YLaS₃ (Pnma, orthorhombic), at 300 kelvin / r2SCAN / cutoff frequency for 50% of the phonon heat transport in 100 nm grains 71 cm^-1 / cutoff frequency for 90% of the phonon heat transport in 100 nm grains 154 cm^-1
MgSeO4 (Cmcm), Cr on Mg's site / r2SCAN with HSE06 band edges (remark: further charges may be stable) / (+2/+1) defect level above the top of the valence band 0.40 eV / (+2/+1) defect level below the bottom of the conduction band 4.94 eV / (+1/0) defect level above the top of the valence band 3.80 eV / donor ionization energy (+1/0) 1.54 eV
Sn₂As₂Te₅ (P-3m1, trigonal) / r2SCAN+SOC (remark: The undoped crystal's own electrons and holes change the coefficient by 10 μV/K or more up to 10¹⁹ per cm³ at 300 K, up to 10²⁰ at 600 K and up to 10²⁰ at 900 K, and the second set's often at heavier doping and lower temperature too. Those values hang on the gap, and on giving electrons and holes the same relaxation time. r2SCAN usually makes a gap too narrow) / σ_aa/τ at zero doping and T = 300 K 1.7 ×10¹⁸ per Ω m s / σ_aa/τ at zero doping and T = 600 K 8.1 ×10¹⁸ per Ω m s / σ_aa/τ at zero doping and T = 900 K 17 ×10¹⁸ per Ω m s / conductivity-to-relaxation-time ratio (undoped, c direction, 300 K) 0.70 ×10¹⁸ per Ω m s / conductivity-to-relaxation-time ratio (undoped, c direction, 600 K) 3.4 ×10¹⁸ per Ω m s / conductivity-to-relaxation-time ratio (undoped, c direction, 900 K) 8.1 ×10¹⁸ per Ω m s
ZnRhHfSc (P4mm, tetragonal) / r2SCAN / interband contribution to ε_2 at 3 eV 9.1 / interband contribution to ε_2 at 5 eV 12
Pt₃La₂Ge (R-3m, rhombohedral), (20-25)-oriented surface / r2SCAN / γ_surf 0.93 J/m2
CuPt₄CoFe₂ (P4mm, tetragonal) / r2SCAN / electric field gradient V_zz at Co -6.27 ×10²¹ V/m² / EFG asymmetry parameter η at the Co site 0.00 / magnitude of C_Q(Co) 63.7 MHz / highest Co NQR frequency 13.6 MHz / electric field gradient V_zz at Cu -0.17 ×10²¹ V/m² / EFG asymmetry parameter η at the Cu site 0.00
Ag₄BC (P4/mmm, tetragonal) / OFR2 / V/N 14.4 A^3/atom
MnPO₄ (Pnma, orthorhombic), neutral point defect Vac_O, under oxygen-rich conditions, 8d position at fractional coordinates 0.17, 0.55, 0.25 / r2SCAN+U / ΔM_net 2 μB
AlCo₄Ge (Pmc2₁, orthorhombic) / r2SCAN / V/N 11.5 A^3/atom
In₃AuMg₁₂ (P4/mmm, tetragonal) / r2SCAN / 450 nm reflectance 80 % / 550 nm reflectance 82 % / 633 nm reflectance 85 % / 650 nm reflectance 86 %
HfMgF₆ (Fm-3m, cubic) / PBEsol / modulus of rigidity (Hill average) 38.17 GPa / isotropic Young's modulus in the Voigt–Reuss–Hill (VRH) scheme 98.54 GPa / stiffness matrix element C11 192.6 GPa / stiffness matrix element C12 21.51 GPa / stiffness matrix element C44 20.70 GPa
ZnAg₂SiSe₂Te₂ (C2, monoclinic) / MACE-MPA-0 (machine-learned potential) / V/N 27.9 A^3/atom
V3Co3Ga2 (Pn-3m) / r2SCAN / magnitude of C_Q(Ga) 14.2 MHz / highest Ga NQR frequency 7.09 MHz
Ba3IrO6 (P4/mnc) / HSE06 / theoretical electronic band gap 1.86 eV
SrYAgS3 (Pnma) / r2SCAN / formation energy per atom -1.85 eV/atom
BaSrBiSbO6 (R3) / LC-ωPBE / theoretical direct gap E_g,dir 9.299 eV
MgRhIr2 (Imm2) / PBEsol+SOC / (1/ρ)(dρ/dT) at 300 K 0.36 % per K / electrical resistivity at 77 K 1.9 μΩ-cm / lowest 8 nm nanowire resistivity among the three axes at 300 K 12 μΩ-cm / current-weighted electron mean free path at 300 K 9.1 nm / Drude scattering time τ at 300 K 15 fs / electronic thermal conductivity κ_e at 300 K estimated using the Wiedemann-Franz law 59 W/m·K
SnAg₄Ni (C2/m, monoclinic) / r2SCAN / formation energy per atom 0.12 eV/atom
Rb3TcF8 (P63mc) / r2SCAN shifted to the HSE06 gap / photon energy at which the direct absorption coefficient reaches 1 μm⁻¹ 4.01 eV / theoretical offset of the absorption onset above the band gap 0.09 eV / photon energy at which the direct absorption coefficient reaches 10 μm⁻¹ 6.41 eV / α at 589 nm (direct transitions only) 0.00 per μm / theoretical maximum power conversion efficiency of a 0.5 μm thick solar cell from direct absorption 0.0 %
Rb4PuO4 (C2/m) / r2SCAN+rVV10 / DOS(E_F) 0.096 per eV per atom
InPtLu (P-62m, hexagonal) / r2SCAN / DOS(E_F) 0.67 per eV per atom
VW2Mo (F-43m) / r2SCAN / EPC constant λ 0.20 / Σλ_ν/λ for the three lowest phonon branches (ν = 1–3) 27 % / superconducting transition temperature 0.00 K / T_c (anisotropic) 0.00 K / phonon-enhanced Sommerfeld coefficient 4.7 mJ/(K² mol of formula units) / electronic density of states N(E_F) for both spin directions 0.42 per eV per atom
Ga₅AuTe₈ (C2, monoclinic) / r2SCAN+rVV10 / E_above_hull 4 meV/atom / energy of cohesion 3.13 eV/atom / density ρ 6.10 g cm⁻³ / formation enthalpy with spin-orbit coupling -0.335 eV/atom
ZnTe, structure relaxed with r2SCAN+rVV10 / r2SCANh / theoretical electronic band gap 2.43 eV; vs expt.: band gap 2.25 eV (sphalerite, at Γ)
I4/mmm SnF₄(001) with a R-3m PtCoO₂(0001) overlayer / r2SCAN+rVV10 (remark: this method failed a lab check: work of separation) / interface separation energy 1.35 J/m2
film of Fm-3m RbBr(110) on R-3m RbTmO₂(10-14), fit 2 / r2SCAN+rVV10 with HSE06 band edges (remark: 4f levels left out) / valence band discontinuity ΔE_v (positive if higher in RbBr) -1.53 eV / conduction band discontinuity ΔE_c (positive if higher in RbBr) -1.28 eV
Ba2CoNpO6 (Fm-3m) / r2SCAN+U / Co spin moment magnitude (with SOC) 2.56 μB / Np spin moment magnitude (with SOC) 1.12 μB / spin contribution to the total magnetic moment with SOC 3.94 μB per formula unit
CaZr₀.₂₅V₀.₇₅O₃ (Pnma, orthorhombic), statistically disordered mixed crystal / r2SCAN+U / energy of mixing 20.1 meV/atom / alloy interaction parameter 0.536 eV per shared site / net spin moment m_s 0.00 μ_B/atom / density ρ 4.37 g cm⁻³ / excess volume over the linear Vegard interpolation between end members 0.5 %
cubic GeTe (Fm-3m), electrons / HSE06+SOC / Seebeck coefficient S at T = 900 K and doping concentration 1e+18 cm⁻³ 66 μV K⁻¹ / Seebeck coefficient S at T = 900 K and doping concentration 1e+19 cm⁻³ -95 μV K⁻¹ / Seebeck coefficient S at T = 900 K and doping concentration 1e+20 cm⁻³ -284 μV K⁻¹ / Seebeck coefficient S at T = 900 K and doping concentration 1e+21 cm⁻³ -157 μV K⁻¹
amorphous Al–N–O (42.9 at.% Al, 14.3 at.% N and 42.9 at.% O), holes trapped by the film itself, averaged over sites / HSE06 (remark: this method failed its lab check in oxides; a learned potential made the glass) / effective correlation energy U for charge state +1 -0.12 eV
AgInSe₂O₈ (R-3, rhombohedral) / r2SCAN / mean net atomic charge of Ag from Bader analysis 0.78 e / mean net atomic charge of In from Bader analysis 2.11 e / mean net atomic charge of Se from Bader analysis 2.97 e / mean net atomic charge of O from Bader analysis -1.10 e
WSeS/BiOBr heterobilayer / r2SCAN+rVV10 with HSE06 band edges / conduction band discontinuity ΔE_c (positive if higher in WSeS) 0.839 eV